[r²SCAN] Sc3HfTi2N6 [C2/m]: interband ε2 (0.5 eV) = 20, interband ε2 (0.75 eV) = 5.1, interband ε2 (1 eV) = 5.5, interband ε2 (1.25 eV) = 4.0, interband ε2 (1.5 eV) = 2.7, interband ε2 (2 eV) = 1.6